Ti4YCa3O12 in Pm
functional: r2SCAN+U
principal EFG component Vzz at the Y site: -5.29 ×10²¹ V/m²
electric field gradient asymmetry η at the yttrium nucleus: 0.14

Ag6SiO4(SeO4) in I41/amd, B on Si's site, in equilibrium with the phases into which the crystal would decompose
functional: r2SCAN with HSE06 band edges
charge-state -1 formation energy (EF at the VB maximum): 1.32 eV